Computed values

We ran Boltzmann equation in the hybrid HSE06, with Cd's mass set to 65.4 on Cd4OS3 [P-43m] (temperature: 300, mass of: Cd, mass: 65.4) and found that its share of the lattice thermal conductivity that is tunnelling between modes at 300 K by the Boltzmann equation in HSE06, with one element's mass changed is 1.76 %, its share of the heat-carrying phonons' scattering that is by four-phonon collisions at 300 K by the Boltzmann equation in HSE06, with one element's mass changed is 25.6 %, its free path beyond which half of the heat is carried at 300 K by the Boltzmann equation in HSE06, with one element's mass changed is 109.3 nm, its lattice thermal conductivity along a at 300 K by the Boltzmann equation in HSE06, with one element's mass changed is 9.44 W/(m K), its lattice thermal conductivity along b at 300 K by the Boltzmann equation in HSE06, with one element's mass changed is 9.44 W/(m K) and its lattice thermal conductivity along c at 300 K by the Boltzmann equation in HSE06, with one element's mass changed is 9.44 W/(m K). When Mg3MoN4 (magnesium molybdenum nitride) [Pmn21, no. 31] (temperature: 300, mass of: Mo, mass: 24.3) is calculated with Boltzmann equation in the hybrid HSE06, with Mo's mass set to 24.3, the share of the lattice thermal conductivity that is tunnelling between modes at 300 K by the Boltzmann equation in HSE06, with one element's mass changed is 0.85 %, the share of the heat-carrying phonons' scattering that is by four-phonon collisions at 300 K by the Boltzmann equation in HSE06, with one element's mass changed is 2.7 %, the free path beyond which half of the heat is carried at 300 K by the Boltzmann equation in HSE06, with one element's mass changed is 131.4 nm, the lattice thermal conductivity along a at 300 K by the Boltzmann equation in HSE06, with one element's mass changed is 40.10 W/(m K), the lattice thermal conductivity along b at 300 K by the Boltzmann equation in HSE06, with one element's mass changed is 36.00 W/(m K) and the lattice thermal conductivity along c at 300 K by the Boltzmann equation in HSE06, with one element's mass changed is 41.67 W/(m K).